| crystal | symmetry | theory | result |
|---|---|---|---|
| CrRh | Pmma | r²SCAN+SOC | calculated VBM–CBM gap 0.00 eV |
| LaThN₂I | P2₁/m, monoclinic | MACE-MPA-0 (machine-learned potential) | V/N 26.5 Å³/atom |
| FeCoIr₆ | P4/mmm, tetragonal | r2SCAN | avg. Bader charge (Fe) 0.92 e; avg. Bader charge (Co) 0.64 e; avg. Bader charge (Ir) -0.26 e |
| Zn3InN3 | P42/nmc | r2SCAN | enthalpy of formation -0.04 eV atom⁻¹ |